First-principles data

Crystal; Space group; Method; ΔE_f [eV atom⁻¹]; experimental value
K2 O3 Re1; Immm, no. 71; r2SCAN+rVV10; -1.7; -
I6 Pb1 Th1; P-31c, no. 163; r2SCAN+rVV10; -1.1; -
ZrO2; Pnma; r2SCAN; -3.7; ZrO2 (phase not stated): formation enthalpy = -3.79 eV/atom (298 K)
Bi1 Gd3 O14 Rh4; R-3m, no. 166; r2SCAN; -2.0; -
Ag12 Bi1 P1 Sn2; I4/mmm, no. 139; r2SCAN; 0.1; -
Mn5 Ta4 Zr1; P4/mmm, no. 123; r2SCAN; -0.1; -
B2 Fe4 Mn1 P1; I4/mcm, no. 140; r2SCAN; -0.3; -
Mg1 Na1 O6 Ta1 Ti1; P2_1, no. 4; PBEsol; -2.8; -
La5 Ru1 Zn2; Pbam, no. 55; r2SCAN; -0.3; -
Al2 Cd1 Te4; R-3m, no. 166; HSE06+D3; -0.4; -
K2La(NO3)5·2H2O; Fdd2; r2SCAN; -1.1; -
Ir1 Li1 Y2; Fm-3m, no. 225; r2SCAN; -0.6; -
Fe1 Hf2 Sc1; Cmcm, no. 63; r2SCAN; 0.0; -
Fe1 Rh1 Ti2; Fm-3m, no. 225; r2SCAN; -0.5; -
Cr1 Cs1 Te2; R3m, no. 160; r2SCAN+rVV10; -0.8; -
As16 Te3; R-3m, no. 166; r2SCAN+rVV10; 0.0; -
Eu5 Si3; I4/mcm, no. 140; r2SCAN; -0.6; -
BaAu2Ga2; I4/mmm; PET-OMat-S (machine-learned potential); -0.6; -
RbAu3Si; R3m; SevenNet-0 (machine-learned potential); -0.3; -
MnFe2Ge; P4/mmm; PBEsol; -0.1; -
Au1 Pt2 Zn3; P4/mmm, no. 123; r2SCAN; -0.5; -
B3 Ca4 Gd1 O10; Cm, no. 8; PBEsol; -3.0; -
Bi2 In2 Sb2 Se9; C2/m, no. 12; r2SCAN+D3(BJ); -0.5; -
Bi1 In2 K2 Sb1; Cm, no. 8; r2SCAN+rVV10; -0.5; -
Ac1 Au2 Na1 P2; P-3m1, no. 164; r2SCAN; -0.9; -
Au1 Ga8 Zn2; C2/m, no. 12; r2SCAN; 0.0; -
Ba3 P4 S16 Tb2; Pbcn, no. 60; LDA; -1.2; -
CsMn2PdBr8; P-1; r2SCAN+U+rVV10; -1.0; -
F7 Tl3 U1; Cm, no. 8; r2SCAN+U; -2.9; -
marcasite-type OsP2; -; BLYP; -0.4; formation enthalpy = -33 kcal/mol (298 K)
Fe2 Si7 U3; Cmmm, no. 65; r2SCAN; -0.4; -
ZnIn2Te4; I-4; PBEsol; -0.3; -